Task: estimate the rVV10 result for C4H12F4O2S2Sn2 (P-1) (at 3 GPa).
Answer: lowest Γ-point phonon frequency excluding acoustic modes (imaginary reported as negative) 64.50 1/cm